At the DFT (r2SCAN) level, HfCu$_6$Sb (P4/mmm, #123) shows a volume of the unit cell (8 atoms) of 113.6 Å³.

At the HSEsol level, Rb$_2$TlPO$_4$ (I-42m, #121) shows a volume of the unit cell (Z = 2) of 305.6 Å³ and a volume per atom of 19.10 Å³.

According to DFT (r2SCAN), Nb$_2$Mo$_4$IrPt (Pm, #6) has a volume of the unit cell (8 atoms) of 127.9 Å³ and a volume per atom of 15.99 Å³.

According to hybrid DFT (HSE06), Al3BAs3Sb (Amm2) has a volume of the unit cell (Z = 2) of 348.2 Å³.